Simulation summary

r2SCAN+rVV10 predicts that β-TeO₂ (001) (Pbca, orthorhombic) (O termination above Te) has an outer atoms move out from slab middle (O) of -0.04 Å.